Calculated properties

| crystal | symmetry | method | result |
|---|---|---|---|
| In3Cu3Sb2 | Pmm2 | PET-OMat-S (machine-learned potential) | cell volume (8 atoms) 177.4 Å³ |
| Al3PN2 | Cmc21, no. 36 | PBE | cell volume (24 atoms) 319.5 Å³ |
| wurtzite silicon carbide | - | PBE | cell volume 41.98 Å³; number of formula units Z 2 |
| SrCa7Zn24O32 | P1, no. 1 | B3LYP | cell volume 872.3 Å³; number of formula units Z 1 |